DFT results

Within MS2, HfNbSi2C4 (space group P3m1) (-2.25% biaxial strain in the (0001) plane, other dimensions held) is found to have a theoretical band gap of 0.0 eV.
Sm3MnAlS7 (space group P6_3) (at 600 K) was studied in r²SCAN, where its frequency below which heat is carried in 100 nm grains (50%) equals 39 cm-1 and its frequency below which heat is carried in 100 nm grains (90%) equals 97 cm-1.
Within r²SCAN, Au2ZnBi (space group P2_1/m) is found to have a nearest neighbours (Au–Zn) of 2.63 Å and a nearest neighbours (Au–Bi) of 2.89 Å.
ScIrO4 (space group P21/c) was studied in r²SCAN, where its field gradient Vzz (Sc) equals -3.88 ×10²¹ V/m², its field gradient's asymmetry (Sc) equals 0.47, its quadrupole coupling size (Sc) equals 20.7 MHz and its highest NQR line (Sc) equals 4.32 MHz.
Within r²SCAN+rVV10, Fm-3m Al(110) on Pm-3m FeCo(110) is found to have a work of separation of 3.66 J/m², a shortest distance across of 2.40 Å and a contact potential of -0.776 eV.
Within r²SCAN, amorphous Co84Hf16 (remark: a learned potential made the glass; some cells are partly ordered) is found to have a harmonic heat capacity (100 K) of 0.190 J/(g K), a harmonic heat capacity (150 K) of 0.247 J/(g K), a harmonic heat capacity (200 K) of 0.275 J/(g K), a harmonic heat capacity (250 K) of 0.289 J/(g K), a harmonic heat capacity (300 K) of 0.298 J/(g K) and a harmonic heat capacity (400 K) of 0.307 J/(g K).
Within r²SCAN, RhRuTe4 (space group P2_1/c) is found to have a volume of 23 Å³ per atom.
Within r²SCAN+rVV10, KGaSnTe3 (space group Cmcm) is found to have a sunlight absorbed by an opaque piece of 66 %, a daylight through a 10 nm film of 42 %, a width of hyperbolic range of 0.00 eV and a mean interband ε2 from 800 to 2500 nm of 3.4.